r2SCAN meta-GGA predicts that Al₄BP₅ (R3m, rhombohedral) has a computed energy band gap of 1.38 eV. r2SCAN with HSE06 band edges gives a molybdenum interstitial in m-zirconium oxide (growth conditions most conducive to defect formation) (remark: further charges may be stable) a formation energy in the +6 charge state with the Fermi level at the valence band maximum of -9.10 eV, a formation energy in the +5 charge state with the Fermi level at the valence band maximum of -8.40 eV, a formation energy in the +4 charge state with the Fermi level at the valence band maximum of -6.78 eV, a formation energy in the +3 charge state with the Fermi level at the valence band maximum of -4.75 eV, a formation energy in the +2 charge state with the Fermi level at the valence band maximum of -1.98 eV and a formation energy in the +1 charge state with the Fermi level at the valence band maximum of 1.39 eV.